First-principles data

Compound, Symmetry, Case, Theory, Remark, Result
D022 Pd3Ta, I4/mmm, "point defect Sc_Pd (site 1 of 2), 1 of 27 replaced", SevenNet-l3i5 (machine-learned potential), -, energy of substitution 0.50 eV
WPr3O6Cl3, P63/m, for T = 600 K, DFT (r2SCAN), -, lattice thermal conductivity κL in the a direction 1.3 W m⁻¹ K⁻¹; lattice contribution to the b-axis thermal conductivity 1.3 W m⁻¹ K⁻¹; lattice thermal conductivity κl in the c direction 2.8 W m⁻¹ K⁻¹
SrMn3P4O14, P21/c, for T = 600 K, r²SCAN+U, -, cutoff frequency for 50% of the phonon heat transport in 100 nm grains 60 1/cm; cutoff frequency for 90% of the phonon heat transport in 100 nm grains 210 1/cm
ordered ZnSi0.5Ge0.5Se3, R3, -0.75% uniaxial deformation along [0001], DD-r²SCANH, -, calculated Eg^dir 1.218 eV
ordered Ge0.3125Si0.6875, Cm, "point defect P_Ge, 2a site at (0.53, 0, 0.61)", hybrid DFT (HSE06), -, (0/+) donor level above the valence band 1.02 eV; (0/+) donor level below the conduction band 0.03 eV
antiperovskite Sr3GeO, Pnma, "point defect Li_Sr, crystallographic site 8d, x/a = 0.22, y/b = 0.03, z/c = 0.72", DD-RSH-CAM, -, (-/0) acceptor level above the valence band 0.00 eV; (-/0) acceptor level below the conduction band 0.66 eV
OsTlOBr4, C2/m, -, r²SCAN+rVV10, -, atomic volume 24.4 Å3/atom
Dy2O3 (110) (Ia-3) deposited on ZrO2 (110) (Fm-3m), -, -, r²SCAN+rVV10 with HSE06 band edges, 4f levels left out, valence band discontinuity ΔEv (positive if higher in Dy2O3) -0.46 eV; conduction band discontinuity ΔEc (positive if higher in Dy2O3) 0.04 eV
Ag2ZnCl4, Aem2, -, GFN1-xTB (tight binding), -, conduction-band effective mass 0.91 m₀
RuNiBaGe2, I-4m2, -, DFT (r2SCAN), -, heat of formation -0.52 eV/atom
In (110) (I4/mmm)/FeNi (001) (P4/mmm), -, -, r²SCAN+rVV10, -, ideal work of separation 2.72 J/m^2; shortest distance across the interface 2.51 angstrom; Φ(In) − Φ(FeNi) -0.466 eV
ZnAgCa2N, P21/m, -, DFT (r2SCAN), -, ε2^inter(0.5 eV) 39; ε2^inter(0.75 eV) 21; ε2^inter(1 eV) 10; ε2^inter(1.25 eV) 11; ε2^inter(1.5 eV) 10; ε2^inter(2 eV) 8.2
In2PtMg8, Immm, -, DFT (r2SCAN), -, N_5d(EF) of Pt in states/(eV·Pt atom) 0.087; N_5s(EF) of In in states/(eV·In atom) 0.063; N_5p(EF) of In in states/(eV·In atom) 0.62
Hf2ZrN4, I-42d, -, DFT (r2SCAN), -, net magnetization 0.00 μ_B/atom
Na3As-type sodium phosphide, -, "neutral point defect V_Na (9-fold site), 24-atom cell, P-rich growth conditions", DFT (r2SCAN), -, defect formation energy 0.96 eV
Zr3SnH, Pm-3m, -, r²SCAN+SOC, -, heat of formation -0.51 eV/atom
ordered LaPd2Sb1.5P0.5, P-4m2, -, DFT (r2SCAN), -, principal EFG component Vzz at the La site -1.59 ×10²¹ V/m²; electric field gradient asymmetry η at the lanthanum nucleus 0.81; magnitude of the La quadrupole coupling constant 7.91 MHz; highest NQR transition frequency for La 1.58 MHz; principal EFG component Vzz at the P site -4.74 ×10²¹ V/m²; electric field gradient asymmetry η at the phosphorus nucleus 0.00
TaKI3Cl3, R3m, -, r²SCAN+rVV10 shifted to the HSE06 gap, -, "calculated onset energy in excess of the band gap Eg 0.01 eV; E_onset (direct absorption, α = 10/μm) 2.03 eV; 589 nm absorption coefficient due to k-conserving transitions 12 per μm; ideal solar cell efficiency η (thickness L = 0.5 μm, direct absorption) 23.5 %"
RbTmS2 (10-14) (R-3m) deposited on AlInP2 (100) (P-4m2) [zincblende (110)], -, -, r²SCAN+rVV10 with HSE06 band edges, 4f levels left out, valence band discontinuity ΔEv (positive if higher in RbTmS2) -0.79 eV; conduction band discontinuity ΔEc (positive if higher in RbTmS2) 0.21 eV
magnesium tin nitride, I-42d, point defect V_N, hybrid DFT (HSE06), -, (2+/3+) triple donor level above the valence band 0.05 eV; (2+/3+) triple donor level below the conduction band 2.13 eV; (+/2+) double donor level above the valence band 0.16 eV; (+/2+) double donor level below the conduction band 2.02 eV; (0/+) donor level above the valence band 2.15 eV; (0/+) donor level below the conduction band 0.03 eV
Ga2TiMg, P4/mmm, "+1.6% strain along the [001] axis, no transverse cell relaxation", DFT (PBEsol), -, density of states within about 0.2 eV of the Fermi energy 0.378 states/eV per atom; mean Fermi velocity ⟨vF⟩ 5.248 10⁵ m/s; elastic strain energy 2.300 meV atom⁻¹; tension-positive uniaxial stress 2.801 GPa
KClF4, I4/mcm, -, DFT (r2SCAN), -, "c-axis hole mass mh,c 34 m₀"
IrMnS3, R-3, -, DFT (r2SCAN), -, elastic modulus c15 -11.2 GPa
Ge11Si18As3, P1, -, DFT (r2SCAN), -, atomic volume 21.4 Å3/atom